According to r2SCAN+rVV10, Hg3SiO2F6 (space group P-3m1) has a splitting of the top two valence bands of 0.03 eV.

According to r²SCAN, BaPtO3 (barium platinate) (space group C2/m) has a splitting of the top two valence bands of 0.04 eV.